DFT results

C40 VSi2 (P6422), double counting: fixed, kelvin: 600, wavelength: 633 / r²SCAN+DMFT at 600 K with a fixed double counting, paramagnetic, from the conductivity under 0.5 eV / plasma energy ħω_p from σ1(ω) below 0.5 eV in dynamical mean-field theory: 3.37 eV